DFT results

| formula | space group | case | theory | remark | result | lab value |
|---|---|---|---|---|---|---|
| CaLa5Al3 | P63/mcm | - | r2SCAN meta-GGA | - | density 4.95 g/cm³ | - |
| melt-quenched amorphous 76.5HfO2·23.5Ta2O5 | - | - | r2SCAN+rVV10 | a learned potential made the glass | density 8.873 g/cm³; Young's modulus 133 GPa; mean coordination of the cations 6.22; mean bond length 2.066 Å; formation energy -3.44 eV/atom | - |
| Ta3HfC4 | Pm-3m | - | r2SCAN meta-GGA | - | density 14.03 g/cm³; mean distance to the nearest neighbour 2.250 Å; lattice constant a 4.499 Å; mean distance from the Ta site to its 6 nearest neighbours 2.250 Å | - |
| HfCaN2 | Imma | P-1 ordering | r2SCAN meta-GGA | - | density 7.995 g/cm³; mean distance to the nearest neighbour 2.272 Å; lattice constant a 6.555 Å; lattice constant b 9.390 Å; lattice constant c 6.656 Å | - |
| Ni2PrSb2 | P4/nmm | - | r2SCAN meta-GGA | - | density 8.36 g/cm³; energy above competing phases -6 meV/atom; states at Fermi level 0.41 per eV per atom | - |
| amorphous Zn57Sn19Ga12In12 oxide | - | - | r2SCAN+rVV10 | a learned potential made the glass | density 5.992 g/cm³; Young's modulus 111.926 GPa; mean coordination of the cations 4.718; mean bond length 2.017 Å; formation energy -1.693 eV/atom | - |
| GaCoSe3 | Cmc2_1 | - | r2SCAN+rVV10 | - | density 5.99 g/cm³; energy above competing phases 74 meV/atom; cohesive energy 3.68 eV/atom | - |
| In5C3 | P2_1/c | - | r2SCAN meta-GGA | - | density 6.11 g/cm³; cohesive energy 4.33 eV/atom; states at Fermi level 0.28 per eV per atom | - |
| Sc2Te2S | C2/c | - | r2SCAN meta-GGA | - | density 4.704 g/cm³; mean distance to the nearest neighbour 2.713 Å; lattice constant a 6.828 Å; lattice constant b 12.08 Å; lattice constant c 6.767 Å; β of the conventional cell 107.4 ° | - |
| Mg2YLa5 | I4/mmm | - | r2SCAN meta-GGA | elastically unstable | density 5.10 g/cm³ | - |
| Co3Al4 | Ia-3d | - | r2SCAN meta-GGA | - | density 5.33 g/cm³; energy above competing phases 73 meV/atom; cohesive energy 4.50 eV/atom; states at Fermi level 0.57 per eV per atom | - |
| a-Co51Fe29B20 | - | - | r2SCAN meta-GGA | a learned potential made the glass | density 7.96 g/cm³ | - |
| Au4LaGe2 | Cmmm | - | r2SCAN meta-GGA | - | density 12.7 g/cm³ | - |
| melt-quenched amorphous Ge7Te87Se6 | - | - | r2SCAN+rVV10 | a learned potential made the glass | density 5.645 g/cm³; Young's modulus 20.409 GPa; mean coordination 2.393; mean bond length 2.790 Å; formation energy 0.095 eV/atom | - |
| alpha-AuTi | - | - | r2SCAN meta-GGA | - | density 12.06 g/cm³; mean distance to the nearest neighbour 2.722 Å; lattice constant a 3.326 Å; lattice constant c 6.095 Å; mean distance from the Ti site to its 12 nearest neighbours 2.928 Å | a = 3.33 Å (TiCu type (B11), room-temperature phase) |
| Mg3Ni2Mn | P4/mmm | - | r2SCAN meta-GGA | not the ground state | density 4.431 g/cm³; mean distance to the nearest neighbour 2.669 Å; lattice constant a 2.956 Å; lattice constant c 10.52 Å; mean distance from the Mg site to its first shell of neighbours 2.811 Å | - |